cubic NiCu in Pm-3m by DFT-PBEsol => total magnetic moment 0.16 μB per formula unit
triclinic FeRh2Te4 in P-1 by DFT (LDA) => total magnetic moment 0.00 μB per formula unit
orthorhombic EuIr2Ge2 in Fmmm by DFT-HSE06 (remark: another spin order may be lower) => net moment per formula unit 7.02 μB
monoclinic BaAuO2 in C2/m by r²SCANh => net magnetic moment 0.00 μB/formula unit
monoclinic Ni3Fe4 in C2/m by DFT-r2SCAN (remark: another spin order may be lower) => total spin moment per formula unit 13.60 μB
β1-Cu3Al in Fm-3m by DFT-r2SCAN => magnetic moment 0.00 μB per formula unit
cubic AcAl3C3 in Pm-3n by DFT-r2SCAN => net moment 0.00 μB/formula unit
tetragonal La3Ni4Si4 in I4mm by DFT-r2SCAN => total magnetic moment 0.00 μB per formula unit
trigonal Y4TiSb5 in P-3m1 by r²SCAN+rVV10 (remark: the magnetic order is undecided) => total magnetic moment per formula unit 0.87 μB
AuAsS in Pca21 by rev-vdW-DF2 => magnetic moment per formula unit 0.00 μB
tetragonal Sc3MgAg4 in P4/mmm by DFT-PBEsol => net moment 0.00 μB/formula unit
inverse Heusler Mn2CoGe in F-43m by r²SCAN+rVV10 => net moment 7.96 μB/formula unit
monoclinic Tl3Sc2VS6 in C2/m by DFT-r2SCAN => total spin moment 2.00 μB/formula unit
LiCuMnF6 in P42nm by PBE+U (remark: other calculations of this phase find no net moment) => total spin moment 3.00 μB per formula unit
rhombohedral ReN2H in R3m by r²SCAN+rVV10 => net moment 0.00 μB/formula unit
Ta6O7 in Fm-3m by DFT-r2SCAN => total spin moment 0.00 μB per formula unit
trigonal K6AsI3 in P-3m1 by DFT-PBE => net moment 0.00 μB/formula unit
orthorhombic NaSbSe2 in Fdd2 by DFT-HSE06 => net moment 0.00 μB/formula unit
monoclinic K2Ag3Ca3Br11 in Cm by r²SCAN+rVV10 => magnetic moment per formula unit 0.00 μB
hexagonal RbZnSb in P-6m2 by DFT-PBE => total spin moment per formula unit 0.00 μB
cubic CoNiBe2 in Fm-3m by DFT (LDA) => magnetic moment 0.00 μB/formula unit
Cs2AgScI6 in Fm-3m by r²SCAN+rVV10 => total magnetic moment 0.00 μB per formula unit
rhombohedral BaCo2(AsO4)2 in R-3 by DFT-r2SCAN (remark: the magnetic order is undecided) => magnetic moment 6.00 μB/formula unit
tetragonal MnAu2 in I4/mmm by TM => magnetic moment 4.04 μB/formula unit
monoclinic Th2VS5 in C2/c by DFT-r2SCAN => net magnetic moment 0.00 μB/formula unit
cubic LaIrSi in P2_13 by DFT-r2SCAN => magnetic moment 0.00 μB per formula unit
orthorhombic LaMnRu in Imma by DFT-r2SCAN => total magnetic moment per formula unit 0.00 μB
Ni9Zn2B8 in C2/m by DFT-r2SCAN => magnetic moment 0.00 μB per formula unit
lacunar spinel AlV4S8 in F-43m by DFT-r2SCAN => magnetic moment per formula unit 5.00 μB
monoclinic Rb2KPbBr6 in P2_1/c by r²SCAN+rVV10 => magnetic moment per formula unit 0.00 μB
trigonal Co2IO6 in P312 by DFT-r2SCAN => magnetic moment 0.00 μB per formula unit
Ca3Cu12FeSn16O48 in Cm by DFT-HSE06 (remark: the magnetic order is undecided) => magnetic moment 8.0 μB per formula unit